{"compound": "InMgAgSe3", "space_group": "Cm", "method": "GGA-PBEsol", "lowest optical-branch frequency at the BZ center (negative for an imaginary mode) [cm⁻¹]": 29.26, "mean κ_lat (T = 300 K) [W m⁻¹ K⁻¹]": 1.620, "mean phonon thermal conductivity κ_ph at room temperature, excluding phonon-isotope scattering [W m⁻¹ K⁻¹]": 1.630}
{"compound": "RhCuTe4", "space_group": "P2/m", "system": "+1.6% uniaxial strain along [100], other dimensions held", "method": "SevenNet-l3i5 (machine-learned potential)", "lowest optical-branch frequency at the BZ center (negative for an imaginary mode) [cm⁻¹]": 27.63}
{"compound": "GaCo2LiO4", "space_group": "I-42m", "method": "r²SCAN", "lowest optical-branch frequency at the BZ center (negative for an imaginary mode) [cm⁻¹]": 163.0}
{"compound": "HgCd3Sb4As4", "space_group": "R3m", "method": "r²SCAN", "lowest optical-branch frequency at the BZ center (negative for an imaginary mode) [cm⁻¹]": 34.84}
{"compound": "In2PSb", "space_group": "Cm", "method": "PET-OMat-S (machine-learned potential)", "lowest optical-branch frequency at the BZ center (negative for an imaginary mode) [cm⁻¹]": 35.50}
{"compound": "Sc4Ag2AuAl", "space_group": "R-3m", "method": "SevenNet-0 (machine-learned potential)", "lowest optical-branch frequency at the BZ center (negative for an imaginary mode) [cm⁻¹]": 42.34}
{"compound": "HfTi3CN3", "space_group": "I4mm", "method": "MACE-MPA-0 (machine-learned potential)", "lowest optical-branch frequency at the BZ center (negative for an imaginary mode) [cm⁻¹]": 185.1}
{"compound": "γ-AlTi", "space_group": "P4/mmm", "system": "under uniaxial strain of -3% in the [001] direction", "method": "PET-MAD-S 1.6 (machine-learned potential)", "lowest optical-branch frequency at the BZ center (negative for an imaginary mode) [cm⁻¹]": 296.4}